Q: What does PBEsol give for TiSn2SiO8 in No. 156?
A: The volume of the unit cell (Z = 1) is 291.9 Å³.

Task: estimate the PBEsol+D3 result for Al2AsBi in No. 156.
Answer: volume of the unit cell 108.3 Å³, number of atoms in the cell 4 and volume per atom 27.07 Å³

Task: estimate the PET-OMAD-S (machine-learned potential) result for Au3AgIn3Sb2 in No. 22.
Answer: volume of the unit cell 843.0 Å³, number of formula units Z 4 and volume per atom 23.42 Å³

Q: What does r2SCAN give for WNbFe in No. 74?
A: The volume of the unit cell is 181.6 Å³, the number of formula units Z is 4 and the volume per atom is 15.14 Å³.

Q: What does PBE give for GaBP2 in No. 115?
A: The volume of the unit cell is 63.72 Å³, the number of atoms in the cell is 4 and the volume per atom is 15.93 Å³.

Q: What does MACE-MPA-0 (machine-learned potential) give for CoNi2Si4 in No. 166?
A: The volume of the unit cell (hexagonal axes, Z = 3) is 273.6 Å³ and the volume per atom is 13.03 Å³.

Q: What does HSE06 give for VIr2 in C2/m?
A: The volume of the unit cell (12 atoms) is 163.6 Å³ and the volume per atom is 13.63 Å³.

Q: What does r²SCAN0+SOC give for Ca2AgCuS4 in C2/m?
A: The volume of the unit cell (Z = 2) is 336.2 Å³.

Task: estimate the r2SCAN result for Li2GeI4 in No. 42.
Answer: volume of the unit cell (Z = 4) 900.5 Å³

Task: estimate the r²SCAN+rVV10 result for Ti5Te8 in No. 12.
Answer: volume of the unit cell (26 atoms) 668.7 Å³

Q: What does PBEsol give for Mg2SiO4 in Fd-3m?
A: The volume of the unit cell is 526.9 Å³ and the number of atoms in the cell is 56.

Task: estimate the r2SCAN result for hexagonal lithium iodide.
Answer: volume of the unit cell (4 atoms) 131.9 Å³

Task: estimate the HSE06+D3 result for AlSeBr in No. 62.
Answer: volume of the unit cell (Z = 4) 321.6 Å³

Task: estimate the PW91 result for ZrNbN2 in No. 123.
Answer: volume of the unit cell (Z = 1) 45.81 Å³

Task: estimate the OFR2 result for nickel in No. 225.
Answer: volume of the unit cell (4 atoms) 41.64 Å³

Task: estimate the r²SCAN+D4 result for Ga2AlB2P5 in No. 8.
Answer: volume of the unit cell (Z = 2) 326.6 Å³

Q: What does PBE+D3(BJ) give for SnBiSbS4 in No. 119?
A: The volume of the unit cell (14 atoms) is 346.1 Å³.

Q: What does PBEsol give for Si5CGe4 in No. 160?
A: The volume of the unit cell (hexagonal axes) is 569.5 Å³ and the number of atoms in the cell is 30.

Task: estimate the MACE-MPA-0 (machine-learned potential) result for HfTi3Si4 in No. 6.
Answer: volume of the unit cell 123.1 Å³ and number of formula units Z 1

Task: estimate the r2SCAN result for Sr2EuAmO6 in No. 14.
Answer: volume of the unit cell 308.4 Å³ and number of formula units Z 2

Task: estimate the SevenNet-0 (machine-learned potential) result for LaRu2Si2 in No. 139.
Answer: volume of the unit cell 180.2 Å³ and number of formula units Z 2

Q: What does r2SCAN give for selenium(VI) oxide in No. 182?
A: The volume of the unit cell is 73.38 Å³ and the number of atoms in the cell is 8.

Q: What does r²SCAN+U give for trivanadium pentoxide in No. 13?
A: The volume of the unit cell (Z = 4) is 329.6 Å³.

Q: What does r2SCAN give for Ba2ErCu3O6 in No. 123?
A: The volume of the unit cell (Z = 1) is 174.6 Å³.